{"compound": "Rb2VSe5", "space_group": "C2, #5", "method": "MACE-MPA-0 (machine-learned potential)", "remark": "not the ground state", "volume of the unit cell [Å³]": 539.5, "number of atoms in the cell": 16}
{"compound": "LaRh2Ga3", "space_group": "P6/mmm, #191", "method": "r2SCAN", "unit cell volume [Å³]": 321.1, "number of formula units Z": 3}
{"compound": "Mg2RhAgSb2", "space_group": "P-4m2", "method": "r2SCAN+rVV10", "cell volume V (Z = 1) [Å³]": 126.8}
{"compound": "CsTbS2", "space_group": "C2/c, #15", "method": "r2SCAN", "cell volume (16 atoms) [Å³]": 581.9, "volume per atom [Å³]": 36.37}
{"compound": "Hg2ZnSe3", "space_group": "P3m1, #156", "method": "PBEsol", "unit cell volume (Z = 1) [Å³]": 160.3}
{"compound": "Ni2NH", "space_group": "P-4m2, #115", "method": "PET-OMAD-S (machine-learned potential)", "unit cell volume (Z = 1) [Å³]": 31.93}
{"compound": "Ag2HgGeS3Se", "space_group": "Cm, #8", "method": "PET-OMat-S (machine-learned potential)", "unit-cell volume [Å³]": 394.4, "number of atoms in the cell": 16, "volume per atom [Å³]": 24.65}
{"compound": "Ga3N2Sb", "space_group": "P3m1, #156", "method": "PBEsol", "unit cell volume [Å³]": 187.1, "number of formula units Z": 2}